Calculations on C16H12Br2CuN2O2 [P-1] with r2SCAN+rVV10 yield an energy of formation of -0.08 eV/atom.